compound & space group & case & experiment & functional & remark & result \\
\hline
zinc-blende AlAs & F-43m & -1.6% uniaxial strain along [001] & unstrained AlAs (F-43m): thermal conductivity = 0.91 W/(cm K), thermal conductivity = 0.8 W/(cm K) (300 K); unstrained AlAs (sphalerite, F-43m): thermal conductivity = 84 W/(m K) (300 K) & PET-OMAD-S (machine-learned potential) & - & softest optical mode frequency at q = 0 (negative if unstable) 350.7 cm-1; directionally averaged lattice thermal conductivity κ$_{L}$ at room temperature 64.16 W m-1 K-1; in-plane (⊥ c) lattice thermal conductivity at room temperature 64.71 W m-1 K-1; lattice thermal conductivity parallel to c (300 K) 63.06 W m-1 K-1; average κ$_{L}$ at room temperature (isotopically pure) 64.16 W m-1 K-1 \\
LiGe$_{2}$N$_{3}$ & Cmc2$_{1}$, no. 36 & - & - & r2SCAN+rVV10 & - & E$_{form}$ -0.47 eV/atom \\
CoMn$_{2}$S$_{2}$Br$_{2}$ & P$\bar{4}$m2, no. 115 & - & - & r2SCAN+rVV10 & - & E$_{form}$ -0.93 eV/atom \\
Hg$_{2}$Nb$_{3}$TeS$_{6}$ & P$\bar{6}$2m, no. 189 & - & - & r2SCAN & - & mass density 6.67 g/cm³; formation energy ΔE$_{cp}$ relative to the most competing phases 36 meV/atom; cohesive energy E$_{c}$ 4.26 eV/atom; DOS at the Fermi level 0.49 per eV per atom \\
Pd$_{5}$CdAs & P4/mmm, no. 123 & - & - & r2SCAN+rVV10 & - & mass density 10.72 g/cm³; formation energy ΔE$_{cp}$ relative to the most competing phases -40 meV/atom; cohesive energy E$_{c}$ 4.22 eV/atom; DOS at the Fermi level 0.30 per eV per atom \\
L12 Pt$_{3}$In & Pm$\bar{3}$m, no. 221 & - & - & PET-OMAD-S (machine-learned potential) & - & Voigt–Reuss–Hill shear modulus 61.13 GPa; VRH Young's modulus 166.7 GPa; stiffness matrix element C11 256.9 GPa; stiffness matrix element C12 175.9 GPa; stiffness matrix element C44 80.58 GPa; ν (Hill average) 0.363 \\
TaNbO5 & P2/m & N substituting for O (site 6 of 6), 10% N & - & LDA & doubtful & total magnetic moment per cell 0.143 μ_B; maximum local spin moment 0.039 μ_B \\
Mg$_{3}$TeSe$_{2}$ & R3m, no. 160 & - & - & an optimally tuned hybrid (PBE-based, with a spin-orbit correction) & - & min. direct gap minus E$_{g}$ (optimally tuned hybrid DFT) 0.00 eV \\